CaGa2 (P63/mmc) by r²SCAN -> unit cell volume 125.9 Å³, number of formula units Z 2, volume per atom 20.99 Å³
trigonal CdCl2O8 (P-3m1) by optB86b-vdW -> unit cell volume 161.9 Å³, number of atoms in the cell 11
monoclinic AsGa3P2 (Cc) by PET-OMat-S (machine-learned potential) -> unit cell volume (24 atoms) 522.8 Å³
MgCdZn (Imma) by HSE06 -> unit cell volume (12 atoms) 235.8 Å³, volume per atom 19.65 Å³
tetragonal CoMn2O6 (P42/mnm) by r2SCAN+U -> unit cell volume 162.4 Å³, number of formula units Z 2
magnesium metasilicate post-perovskite by r2SCAN+D3(BJ)-ATM -> unit cell volume 161.3 Å³, number of formula units Z 4, volume per atom 8.066 Å³
tetragonal In2SbSe (P4/mmm) by r2SCAN+rVV10 -> unit cell volume 104.3 Å³, number of atoms in the cell 4
trigonal As4B2O21Si6 (P3) by r2SCAN+rVV10 -> unit cell volume (33 atoms) 455.1 Å³
tetragonal AlGaSb2 (P-4m2) by PET-OMat-S (machine-learned potential) -> unit cell volume 120.5 Å³, number of formula units Z 1
monoclinic Dy2MnO6Pt (P21/c) by r2SCAN+U -> unit cell volume 236.4 Å³, number of formula units Z 2, volume per atom 11.82 Å³
hexagonal magnesium cyanamide (MgCN2) (P63/mmc) by HSE06 -> unit cell volume (8 atoms) 87.20 Å³
BiPtS3 (P4/nmm) by r2SCAN+rVV10 -> unit cell volume 194.5 Å³, number of atoms in the cell 10